DFT results

With r2SCAN meta-GGA, we obtain for TiLa2CaO6 [R-3, no. 148] a volume of the unit cell (hexagonal axes, Z = 3) of 409.6 Å³.
Calculations on La3Cu3Bi4 [I-43d] with r²SCAN+rVV10 yield a volume of the conventional unit cell (40 atoms) of 1009 Å³.
Calculations on GaIn5NAs5 [P3m1, no. 156] with optB88-vdW yield a unit-cell volume (12 atoms) of 324.2 Å³.
With r2SCAN meta-GGA, we obtain for SrAg2In3 [P6/mmm] a unit cell volume of 147.4 Å³ and a number of atoms in the cell of 6.
Calculations on Ca3Cu2Sn2P4 [P-3m1] with r²SCAN+rVV10 yield a unit cell volume of 237.6 Å³, a number of formula units Z of 1 and a volume per atom of 21.60 Å³.
With GGA-PBEsol, we obtain for Al2GaInAsP2Sb [Pm, no. 6] a conventional cell volume of 387.5 Å³ and a number of formula units Z of 2.
With r2SCAN meta-GGA, we obtain for AgSrAs [I4_1md, no. 109] a unit cell volume (Z = 4) of 306.2 Å³ and a volume per atom of 25.51 Å³.
Calculations on Bi4MnS7 [C2/m] with r2SCAN meta-GGA yield a conventional cell volume (Z = 2) of 595.9 Å³.
With PET-OMAD-S (machine-learned potential), we obtain for LuRbSe2 [R-3m, no. 166] a unit cell volume (hexagonal axes) of 344.5 Å³ and a number of formula units Z of 3.
With GGA-PBEsol, we obtain for CuMo3V4 [P4/mmm, no. 123] a unit cell volume of 109.4 Å³ and a number of atoms in the cell of 8.
Calculations on TaSiC2 [P3m1, no. 156] with GGA-PBE yield a unit cell volume (4 atoms) of 49.82 Å³.
Calculations on Cu5Ag [P-6m2] with PET-OMAD-S (machine-learned potential) yield a unit cell volume of 74.38 Å³, a number of atoms in the cell of 6 and a volume per atom of 12.40 Å³.
Calculations on TaBiBa2O6 [I4/m, no. 87] with r2SCAN meta-GGA yield a cell volume V of 315.2 Å³, a number of formula units Z of 2 and a volume per atom of 15.76 Å³.
Calculations on ordered Rb0.5Li0.5DyO2 [Cmcm, no. 63] with r2SCAN meta-GGA yield a conventional cell volume (32 atoms) of 465.0 Å³ and a volume per atom of 14.53 Å³.
Calculations on Sn3Si [R3m] with DFT-LDA yield a volume of the conventional unit cell (hexagonal axes) of 351.8 Å³ and a number of formula units Z of 3.
With GGA-PBEsol, we obtain for NiCo2Si6 [Fmmm, no. 69] a volume of the conventional unit cell of 457.4 Å³ and a number of formula units Z of 4.
Calculations on Nb3TaC2As2 [P3m1, no. 156] with r2SCAN meta-GGA yield a conventional cell volume of 114.7 Å³ and a number of formula units Z of 1.
Calculations on layered TiLiS2 [P-3m1, no. 164] with DFT-LDA yield a volume of the unit cell of 59.33 Å³ and a number of atoms in the cell of 4.
Calculations on ordered Cd0.6Hg0.4S0.2Te0.8 [Cm, no. 8] with DFT-LDA yield a unit cell volume of 633.0 Å³ and a number of atoms in the cell of 20.
Calculations on ZrMg4N4 [P-43m, no. 215] with optB88-vdW yield a volume of the conventional unit cell (9 atoms) of 122.9 Å³ and a volume per atom of 13.65 Å³.
Calculations on ordered Hf0.5Ti0.5O2 [Pmn2_1, no. 31] with MACE-MPA-0 (machine-learned potential) yield a unit cell volume of 230.8 Å³ and a number of atoms in the cell of 12.
Calculations on La4Se3S3 [Pmc2_1, no. 26] with DFT-LDA yield a unit cell volume of 506.4 Å³ and a number of formula units Z of 2.
With r2SCAN meta-GGA, we obtain for KSr15Ir8Ta8O48 [R3] a volume of the conventional unit cell (hexagonal axes, 240 atoms) of 3036 Å³.
With HISS, we obtain for Cd5Ag [P-6m2] a unit cell volume of 123.6 Å³, a number of formula units Z of 1 and a volume per atom of 20.61 Å³.